Calculated properties

crystal; symmetry; theory; result
Rh5Sn7; I4mm; r²SCAN; volume of the unit cell (24 atoms) 472.6 Å³
rhombohedral LaYAl2O6; R32, no. 155; SevenNet-l3i5+D3(BJ) (machine-learned potential); unit cell volume (hexagonal axes, Z = 3) 317.8 Å³
BaYNO; P4/mmm; BLYP; "cell volume V 76.89 Å³; number of formula units Z 1"
Sc2TeSeH2; P-6m2; LDA; "cell volume V 85.09 Å³; number of formula units Z 1"
In2Al2As3Sb; C2; PET-MAD-S 1.6 (machine-learned potential); "cell volume 432.3 Å³; number of atoms in the cell 16"
monoclinic Pd4GeSi3; Pm, no. 6; r²SCAN; "cell volume V 120.9 Å³; number of formula units Z 1"
trigonal PtB; P-3m1, no. 164; PBEsol; "unit cell volume 45.60 Å³; number of formula units Z 2"
orthorhombic Sc6MgNi2; Immm, no. 71; r²SCAN; volume of the conventional unit cell (36 atoms) 744.1 Å³
MgPtCuPb; F-43m; r²SCAN; unit cell volume (Z = 4) 282.7 Å³
CaBi2SnO6; R3; r²SCAN; "volume of the unit cell (hexagonal axes, Z = 3) 444.7 Å³; volume per atom 14.82 Å³"
IrRhPt10; C2/m; HISS; "volume of the unit cell 354.6 Å³; number of atoms in the cell 24"
rhombohedral InGaTe2; R-3m, no. 166; RPBE; "volume of the conventional unit cell (hexagonal axes) 361.7 Å³; number of formula units Z 3"
monoclinic Ca3MgPBiI2; Pm, no. 6; PET-MAD-S 1.6+D3(BJ) (machine-learned potential); unit cell volume (8 atoms) 248.8 Å³
monoclinic Rb2Ga2O(BO3)2; P21/c, no. 14; r²SCAN; "cell volume V (52 atoms) 791.4 Å³; volume per atom 15.22 Å³"
monoclinic Sc3AsS2Se4; Cm, no. 8; r²SCAN+D3(BJ); unit-cell volume (Z = 2) 453.4 Å³
tetragonal NiCuAl2; P4/mmm, no. 123; PBE; "unit cell volume 50.87 Å³; number of atoms in the cell 4; volume per atom 12.72 Å³"